Simulation summary

According to r²SCAN+SOC, Mo₂TaW₅ (I4/mmm, No. 139) has an atomic volume of 16 Å^3/atom.
At the PET-OMat-S (machine-learned potential) level, delafossite CoO₂Pd (R-3m, No. 166) (-0.8% biaxial strain in the (10-10) plane) shows an atomic volume of 10 Å^3/atom.
At the hybrid DFT (HSE06) level, Ge₂Hf₅O₂₀Si₃ (I-4, No. 82) shows a theoretical electronic band gap of 7.0 eV.
At the HSE06 with spin–orbit coupling level, hole carriers in BaCu₂S₄Si (I222, No. 23) shows a Seebeck coefficient at room temperature and a carrier concentration of 1e+18 cm⁻³ of 425 uV/K, a Seebeck coefficient at room temperature and a carrier concentration of 1e+19 cm⁻³ of 233 uV/K, a Seebeck coefficient at room temperature and a carrier concentration of 1e+20 cm⁻³ of 81 uV/K and a Seebeck coefficient at room temperature and a carrier concentration of 1e+21 cm⁻³ of 19 uV/K.
According to MS-PBEl, MoCrIr6 (P4/mmm) (-4.5% uniaxial strain along [100], other dimensions held) has a magnetic moment of 0.2 μB/atom.
At the DFT (r2SCAN) level, CuGaSe₂ (P3m1, No. 156) shows a minimum Ga–Se interatomic distance of 2.34 Å and a minimum Cu–Se interatomic distance of 2.37 Å.
At the BEEF-vdW level, rock-salt INa shows a formation energy of -1.3 eV per atom. When it is measured, the formation enthalpy is -1.49 eV/atom (298 K).
At the r²SCAN+rVV10 level, IrTe₁₂V₅ (Cm, No. 8) shows a size of the spin moment per vanadium atom with spin-orbit interaction included of 1.55 Bohr magnetons and a net spin moment with SOC of 6.55 μB per formula unit.
According to DFT (r2SCAN), Br₆KNaPb₂ (R3, No. 146) has a lowest zone-centre optic mode frequency (negative when imaginary) of 38.68 cm⁻¹, a direction-averaged optical dielectric constant of 3.806, a polarization-averaged long-wavelength refractive index of 1.951 and a ne − no of 0.015.
According to PBEsol with spin–orbit coupling, HfNZr₂ (Cmc2₁, No. 36) has a resistivity temperature coefficient α at room temperature of 0.39 % per K, an electrical resistivity at 77 K of 8.3 uOhm cm, a 300 K resistivity of a 8 nm line along the most conductive of the three axes of 54 uOhm cm, a current-weighted electron mean free path at room temperature of 3.6 nm, a Drude lifetime τD at room temperature of 12 fs and a Wiedemann–Franz electronic thermal conductivity at room temperature of 12 W/(m K).
At the vdW-DF-cx level, MgPdZnZr (F-43m, No. 216) shows a formation energy of -0.5 eV per atom.
At the DFT (r2SCAN) level, O₅PPuRb (C2/c, No. 15) shows a theoretical electronic band gap of 0.9 eV.
According to DFT (r2SCAN), the (110) face of MgRhSm₄ (F-43m, No. 216) has a WF of 3.1 eV.
According to r²SCAN+rVV10 with HSE06 band edges, the fluorine self-interstitial in F₂NP (Cmc2₁, No. 36) has a 300 K emission peak width (FWHM) for capture of a CBM electron by the 0 charge state of 0.90 eV.
According to hybrid DFT (HSE06), the oxygen self-interstitial in amorphous SiO₂ (remark: this method failed its lab check; a learned potential made the glass; HSE06 spreads holes too much in silica) has a site-to-site spread (1σ) of the (+1/0) transition level above the valence band maximum of 0.11 eV, a site-to-site spread (1σ) of the (0/-1) transition level above the valence band maximum of 0.19 eV, a site-to-site spread (1σ) of the (-1/-2) transition level above the valence band maximum of 0.44 eV and a site-to-site spread (1σ) of the (0/-2) transition level above the valence band maximum of 0.21 eV.
According to r²SCAN+rVV10, SrEuCl4 (P4/mmm) has a m(Eu) of 6.90 Bohr magnetons.
According to hybrid DFT (HSE06), MgCdTeSe (Cm) (2 + 2 superlattice) (remark: doubtful: it includes the strain energy of another functional's geometry) has a formation energy of -0.8 eV per atom.
At the DFT (r2SCAN) level, Sr2Pt2Zn (C2/c) shows a PDOS(EF) of strontium 4d orbitals per eV per atom of Sr of 0.32, a PDOS(EF) of platinum 5d orbitals per eV per atom of Pt of 0.14 and a PDOS(EF) of zinc 3d orbitals per eV per atom of Zn of 0.008.
At the DFT (r2SCAN) level, VMn3Ir4 (Pmmm) shows a mean atoms-in-molecules (AIM) charge on V of 1.33 e, a mean atoms-in-molecules (AIM) charge on Mn of 0.85 e and a mean atoms-in-molecules (AIM) charge on Ir of -0.97 e.
According to DFT (r2SCAN), FeIr₅ (C2/m, No. 12) has a magnetic moment of 0.0 μB/atom.
At the TASK level, Al₂GeNOSc (R-3m, No. 166) shows a N(E) within ~0.4 eV of EF of 0.440 states/eV per atom.
At the r²SCAN+rVV10 level, Ba2Ag4BiAs3 (P-4m2) shows a shear modulus G of 22.9 GPa, an elastic modulus of 61.5 GPa, a Poisson's ratio of 0.34, a density of 7.77 g/cm3, a bulk modulus under hydrostatic loading of 64.7 GPa and an AU of 0.02.
At the DFT (r2SCAN) level, ScZrAs (P4/nmm) shows a formation energy of -1.0 eV per atom.
At the mBEEF level, Cd₃Se₂Te₂Zn (Cm, No. 8) (P1 order with 50% unlike pairs) (remark: doubtful: it includes the strain energy of another functional's geometry) shows a configurational energy (C2 ordering taken as zero) of 1.261 meV/atom.
According to SevenNet-0 (machine-learned potential), MnInAl2 (I4/mmm) has an atomic volume of 17 Å^3/atom.
At the DFT (r2SCAN) level, CoNbRhZn (F-43m, No. 216) shows a d ln μ/d ln V of the magnetic moment μ of 1.31 and a bulk modulus under hydrostatic loading of 200 GPa.
At the r²SCAN+rVV10 shifted to the HSE06 gap level, C18H20N2Se2 (P-1) shows a refractive index (589 nm, 44° from c) of 1.61, a refractive index (589 nm, 50° from c) of 2.10 and a refractive index n at 34° from [010] (λ = 589 nm) of 2.23.
At the r²SCAN+rVV10 level, C₃H₉BF₃P (P2₁/m, No. 11) shows a vib. free energy (50 K) of 205 meV/atom, a vib. free energy (100 K) of 204 meV/atom, a vib. free energy (200 K) of 197 meV/atom, a vib. free energy (298 K) of 186 meV/atom, a vib. free energy (600 K) of 131 meV/atom and a vib. free energy (1000 K) of 20 meV/atom.
According to DFT (r2SCAN), Ge₂Ni (C2/m, No. 12) has a PDOS(EF) of nickel 3d orbitals per eV per atom of Ni of 0.37, a PDOS(EF) of germanium 4s orbitals per eV per atom of Ge of 0.078 and a PDOS(EF) of germanium 4p orbitals per eV per atom of Ge of 0.18.
According to DFT (PBEsol), Nb₄Si (R-3, No. 148) has a formation energy of -0.4 eV per atom.
According to hybrid DFT (HSE06), C₄H₁₀N₁₂O₈ (C2/c, No. 15) has a theoretical electronic band gap of 4.3 eV.
At the DFT (r2SCAN) level, MgCu2SbS4 (I-42m) shows a theoretical electronic band gap of 0.0 eV.